{"compound": "monoclinic AlHgSiSb3", "space_group": "Pm", "method": "r2SCAN+rVV10", "unit cell volume (Z = 13) [Å³]": 2173}
{"compound": "monoclinic GaCoPt", "space_group": "C2/m", "method": "MACE-MPA-0 (machine-learned potential)", "unit cell volume [Å³]": 164.0, "number of atoms in the cell": 12}
{"compound": "orthorhombic silver antimony disulfide", "space_group": "Pnma", "method": "r2SCAN meta-GGA", "unit cell volume [Å³]": 382.5, "number of atoms in the cell": 16, "volume per atom [Å³]": 23.90}
{"compound": "monoclinic BiSr3Ba3Sb2Cl3", "space_group": "Cm", "method": "r2SCAN meta-GGA", "unit cell volume (Z = 2) [Å³]": 910.4}
{"compound": "monoclinic FeRbSe2", "space_group": "C2/c", "method": "DFT (PBEsol)", "unit cell volume [Å³]": 443.1, "number of formula units Z": 4}
{"compound": "CuSO4", "space_group": "F-43m", "method": "DFT (PBE)", "unit cell volume [Å³]": 491.9, "number of formula units Z": 4, "volume per atom [Å³]": 20.49}
{"compound": "triclinic Fe4OHF7", "space_group": "P1", "method": "r2SCAN+U", "unit cell volume (13 atoms) [Å³]": 137.9, "volume per atom [Å³]": 10.61}
{"compound": "tetragonal NiCoPt2Pd", "space_group": "P4mm", "method": "PET-OMat-S (machine-learned potential)", "unit cell volume [Å³]": 137.7, "number of atoms in the cell": 10, "volume per atom [Å³]": 13.77}
{"compound": "titanium(III) nitride", "method": "r2SCAN meta-GGA", "unit cell volume [Å³]": 76.25, "number of atoms in the cell": 8}
{"compound": "CaCu2Sn", "space_group": "R-3m", "method": "PET-MAD-S 1.6 (machine-learned potential)", "unit cell volume (hexagonal axes, Z = 3) [Å³]": 251.2}
{"compound": "tetragonal Sr2Na", "space_group": "I4/mmm", "method": "r2SCAN meta-GGA", "unit cell volume [Å³]": 301.3, "number of formula units Z": 2}
{"compound": "rhombohedral Bi2S2Se", "space_group": "R3m", "method": "r2SCAN+D3(BJ)", "unit cell volume (hexagonal axes, Z = 3) [Å³]": 404.8}
{"compound": "orthorhombic ferric antimonate", "space_group": "Cmmm", "method": "r2SCAN+U", "unit cell volume (Z = 2) [Å³]": 133.4}
{"compound": "tetragonal Ir5VSc2B2", "space_group": "P4/mbm", "method": "DFT (PBE)", "unit cell volume [Å³]": 272.4, "number of atoms in the cell": 20}
{"compound": "tetragonal Al8Pd4Y", "space_group": "I4/mmm", "method": "r2SCAN+rVV10", "unit cell volume [Å³]": 413.9, "number of atoms in the cell": 26}
{"compound": "monoclinic SrHI3O9", "space_group": "P21/c", "method": "BLYP", "remark": "it relaxed far from the starting structure", "unit cell volume [Å³]": 967.1, "number of formula units Z": 4}
{"compound": "monoclinic TeAsI", "space_group": "C2/m", "method": "PET-MAD-S 1.6+D3(BJ) (machine-learned potential)", "unit cell volume (Z = 4) [Å³]": 380.8, "volume per atom [Å³]": 31.73}
{"compound": "Hg8Cd15SnSe8S16", "space_group": "P1", "method": "r2SCAN+rVV10", "unit cell volume [Å³]": 1267, "number of atoms in the cell": 48, "volume per atom [Å³]": 26.40}
{"compound": "Cr3Te2Se2", "space_group": "C2/m", "method": "PET-OMat-S (machine-learned potential)", "unit cell volume (14 atoms) [Å³]": 319.9, "volume per atom [Å³]": 22.85}
{"compound": "orthorhombic GaAl3P3As", "space_group": "Amm2", "method": "PET-OMat-S (machine-learned potential)", "unit cell volume [Å³]": 344.2, "number of formula units Z": 2}
{"compound": "tetragonal Al3GaN4", "space_group": "I-42m", "method": "DFT-LDA", "unit cell volume [Å³]": 169.5, "number of atoms in the cell": 16}
{"compound": "trigonal Sn6CuNi5", "space_group": "P-3m1", "method": "DFT (PBE)", "unit cell volume (Z = 1) [Å³]": 213.9, "volume per atom [Å³]": 17.82}
{"compound": "Ca2MgNBi", "space_group": "P4/mmm", "method": "DFT-LDA", "unit cell volume (5 atoms) [Å³]": 100.4}
{"compound": "orthorhombic Zr2SeS2", "space_group": "Fddd", "method": "r2SCAN+rVV10", "unit cell volume (Z = 16) [Å³]": 1697, "volume per atom [Å³]": 21.21}
{"compound": "rhombohedral Ag6SrF8", "space_group": "R-3", "method": "PET-MAD-S 1.6 (machine-learned potential)", "unit cell volume (hexagonal axes) [Å³]": 701.9, "number of atoms in the cell": 45}
{"compound": "BiMgTaO6", "space_group": "P42nm", "method": "r2SCAN meta-GGA", "unit cell volume (Z = 2) [Å³]": 217.4}
{"compound": "orthorhombic AlPdYb", "space_group": "Pnma", "method": "r2SCAN meta-GGA", "unit cell volume [Å³]": 235.3, "number of formula units Z": 4}
{"compound": "coloradoite (mercury(II) telluride)", "method": "B3PW91", "unit cell volume [Å³]": 286.7, "number of formula units Z": 4}
{"compound": "trigonal Zn3Cd2O5", "space_group": "P3m1", "method": "r2SCAN meta-GGA", "unit cell volume (80 atoms) [Å³]": 987.2}
{"compound": "Sc2OsGa", "space_group": "P4/mmm", "method": "r2SCAN meta-GGA", "unit cell volume [Å³]": 70.28, "number of atoms in the cell": 4}
{"compound": "Ni3InSi2", "space_group": "P6/mmm", "method": "DFT (PBEsol)", "unit cell volume [Å³]": 82.13, "number of formula units Z": 1}
{"compound": "Rb2SrIn", "space_group": "P4/mmm", "method": "PET-OMat-S (machine-learned potential)", "unit cell volume (4 atoms) [Å³]": 225.4}